Computed values

Within PET-OMat, harmonic, at constant volume, on a structure that the potential relaxed and DFT didn't, RuNbO5 (space group P21/c) is found to have a lattice specific heat C_v at 298 K (harmonic phonons, ML potential) of 133.0 J/(mol K). Within r²SCAN, V6SnAs (vanadium tin arsenide) (space group Pm-3) is found to have an E_hull of 38 meV/atom, a cohesion energy of 4.57 eV/atom, a DOS(E_F) of 0.79 per eV per atom, a γ_band of 14.88 mJ/(mol K²), a theoretical density of 7.39 g/cc and a formation energy per atom including spin-orbit coupling of -0.299 eV/atom. Within r2SCAN, harmonic, hcp Au is found to have a first phonon band gap edge ratio from r2SCAN (upper/lower, 1 when there is no gap) of 1, a phonon zero-point energy computed with the r2SCAN functional of 15.1 meV/atom and a r²SCAN-calculated S_vib at 298 K of 50.7 J/(mol K). Measurements on Au (fcc, Fm-3m) find a standard entropy of 47.4 J/(mol K) (298.15 K). pyrochlore Lu2V2O7 (space group Fd-3m) was studied in r2SCAN+U, where its vibrational contribution to the entropy at 50 K equals 26 J/(mol K), its vibrational contribution to the entropy at 100 K equals 74 J/(mol K), its vibrational contribution to the entropy at 200 K equals 167 J/(mol K), its vibrational contribution to the entropy at 298 K equals 245 J/(mol K), its vibrational contribution to the entropy at 600 K equals 412 J/(mol K) and its vibrational contribution to the entropy at 1000 K equals 547 J/(mol K). Within r²SCAN, La4Cu2O (lanthanum copper oxide) (space group I4/mmm) is found to have an E_hull of 45 meV/atom, a cohesion energy of 4.69 eV/atom, a DOS(E_F) of 0.88 per eV per atom, a γ_band of 14.49 mJ/(mol K²) and a theoretical density of 6.49 g/cc. Within r²SCAN, La2ScPd4Sb3 (lanthanum scandium palladium antimonide) (space group P-4m2) is found to have an E_hull of 113 meV/atom, a cohesion energy of 4.62 eV/atom, a DOS(E_F) of 0.45 per eV per atom, a γ_band of 10.5 mJ/(mol K²), a theoretical density of 8.15 g/cc and a formation energy per atom including spin-orbit coupling of -1.025 eV/atom. Within PBEsol+DMFT, the Sc-Zr-Fe compound Sc4ZrFe5 (space group P4/mmm) (6 GPa) is found to have an electronic specific heat coefficient of 80.26 mJ/(mol K²). Within PBEsol+DMFT, Co4CuAg (space group P4/mmm) is found to have an electronic specific heat coefficient of 169.08 mJ/(mol K²). Within r²SCAN, Sc20Si12C (space group P2/m) is found to have an E_hull of 2 meV/atom, a cohesion energy of 5.19 eV/atom, a DOS(E_F) of 0.54 per eV per atom, a γ_band of 41.6 mJ/(mol K²) and a theoretical density of 3.28 g/cc. Li2Al2SiGe (space group P-4m2) was studied in PET-OMAD-S (machine-learned potential), where its mean linear thermal expansivity at 300 K equals 13.42 ppm/K, its Grüneisen parameter at 300 K equals 1.187, its heat capacity C_p at 300 K equals 131.16 J/(mol K) and its S_298.15 equals 137.52 J/(mol K). Within r²SCAN, Ca3Co2Cu2As4 (calcium cobalt copper arsenide) (space group P-3m1) is found to have an E_hull of 39 meV/atom, a cohesion energy of 3.93 eV/atom, a DOS(E_F) of 0.32 per eV per atom, a γ_band of 8.4 mJ/(mol K²) and a theoretical density of 5.18 g/cc. Sr2PdInO6 (strontium palladium indium oxide) (space group P2_1/c) was studied in r²SCAN, where its E_hull equals 64 meV/atom, its cohesion energy equals 4.57 eV/atom, its DOS(E_F) equals 0.54 per eV per atom, its γ_band equals 12.8 mJ/(mol K²) and its theoretical density equals 6.24 g/cc.